DFT results

| Formula | Symmetry | Theory | Result |
|---|---|---|---|
| Ca3FeIrO6 | R-3c | r²SCAN | unit-cell volume (hexagonal axes) 788.7 Å³; number of atoms in the cell 66 |
| CoNi5Ga6 | Immm, orthorhombic | r²SCAN | unit-cell volume 286.6 Å³; number of formula units Z 2 |
| PbSnS2 | Fd-3m, cubic | GGA-PBEsol | unit-cell volume 1576 Å³; number of formula units Z 16 |
| WRuAg2 | Amm2, orthorhombic | r²SCAN | unit-cell volume 259.1 Å³; number of formula units Z 4 |